DFT-PBEsol run on Ni3O4 (Fd-3m) (remark: doubtful) finished: volume of the unit cell = 517.5 Å³, number of atoms in the cell = 56
vdW-DF-C09 run on HfW2S6 (P-31m, No. 162) finished: cell volume = 164.2 Å³, number of atoms in the cell = 9
DFT-r2SCAN run on Cd2V2O7 (C2/m, No. 12) finished: cell volume (22 atoms) = 309.3 Å³
DFT (LDA) run on SiGeCl4 (Pmn21) finished: cell volume = 307.1 Å³, number of atoms in the cell = 12
DFT-r2SCAN run on Ca4TaNbN6 (C2) finished: unit cell volume = 308.8 Å³, number of formula units Z = 2, volume per atom = 12.87 Å³
DFT-PBEsol run on CdHg4Se5 (Imm2, No. 44) finished: conventional cell volume = 574.1 Å³, number of formula units Z = 2
MACE-MPA-0 (machine-learned potential) run on TlCuZrSe3 (Cmcm) finished: volume of the conventional unit cell (Z = 4) = 597.8 Å³, volume per atom = 24.91 Å³
r2SCAN+U run on CaCuO2 (Cmcm) finished: unit cell volume (16 atoms) = 199.8 Å³
HSEsol+SOC run on CoTe2 (P-3m1) finished: conventional cell volume = 65.30 Å³, number of atoms in the cell = 3
PET-OMAD-S (machine-learned potential) run on BaTiO3 (P63/mmc) finished: unit cell volume (10 atoms) = 143.4 Å³, volume per atom = 14.34 Å³
MACE-MPA-0+D3(BJ) (machine-learned potential) run on MgSn3O4 (P4mm, No. 99) finished: unit-cell volume (8 atoms) = 141.4 Å³, volume per atom = 17.68 Å³
r2SCAN+rVV10 run on AlTeF7 (C2/m, No. 12) finished: unit cell volume = 556.6 Å³, number of atoms in the cell = 36, volume per atom = 15.46 Å³
vdW-DF-cx run on Na2ZnSn2S6 (Fdd2) finished: unit-cell volume = 2217 Å³, number of formula units Z = 8, volume per atom = 25.19 Å³
DFT-r2SCAN run on SrMn2Bi2 (P-3m1, No. 164) finished: volume of the unit cell = 150.6 Å³, number of formula units Z = 1
optB88-vdW run on Ba2SrTe3 (P-3m1, No. 164) finished: conventional cell volume = 247.1 Å³, number of atoms in the cell = 6
DFT-r2SCAN run on HfTi2Sn3B2O9N2 (P312, No. 149) finished: volume of the unit cell (Z = 2) = 607.2 Å³
vdW-DF-cx run on Li2Po (Fm-3m, No. 225) finished: unit cell volume (12 atoms) = 308.3 Å³
WC run on SrMg2Te3 (P-3m1, No. 164) finished: cell volume = 174.3 Å³, number of atoms in the cell = 6
r2SCAN+rVV10 run on Ba2LaZnSe5 (Cmc21) finished: unit cell volume (36 atoms) = 1072 Å³, volume per atom = 29.77 Å³
DFT-HSE06 run on WRh7 (Fm-3m, No. 225) finished: unit cell volume = 437.9 Å³, number of atoms in the cell = 32
DFT-PBEsol run on Ti2Ni (I4/mcm, No. 140) finished: unit cell volume (12 atoms) = 172.3 Å³
B3LYP run on wurtzite-stannite Cu2ZnSiS4 finished: cell volume V = 307.0 Å³, number of atoms in the cell = 16, volume per atom = 19.19 Å³
DFT-PBEsol run on Tl (P63/mmc, No. 194) (remark: doubtful: the k-mesh, or the interpolation on it, may be too coarse) finished: cell volume V = 58.70 Å³, number of atoms in the cell = 2
rVV10 run on SnGeTe2 (Pm, No. 6) finished: volume of the unit cell = 126.8 Å³, number of formula units Z = 1
DFT-r2SCAN run on B4P3As (R3m, No. 160) finished: unit-cell volume (hexagonal axes) = 291.9 Å³, number of atoms in the cell = 24
r2SCAN+rVV10 run on Sc4CoAg2Ga (R-3m, No. 166) finished: unit cell volume (hexagonal axes, 24 atoms) = 436.0 Å³
DFT-r2SCAN run on YTaIr2Sb2 (Pmm2, No. 25) finished: unit cell volume = 387.7 Å³, number of formula units Z = 3
DFT-PBEsol run on ordered Mg0.75Zn0.25O (Pm-3m, No. 221) finished: conventional cell volume = 75.68 Å³, number of atoms in the cell = 8, volume per atom = 9.460 Å³
DFT-HSE06 run on Na2SrPbBr6 (R3, No. 146) finished: cell volume (hexagonal axes, Z = 3) = 1028 Å³
r2SCAN+rVV10 run on Ni2Si (I4/mmm, No. 139) finished: unit cell volume (6 atoms) = 72.31 Å³
DFT-r2SCAN run on LaAuO2 (R-3m, No. 166) finished: unit cell volume (hexagonal axes, Z = 3) = 232.7 Å³
HSEsol run on RbAgCl3 (I4/mmm, No. 139) finished: unit cell volume (Z = 4) = 514.4 Å³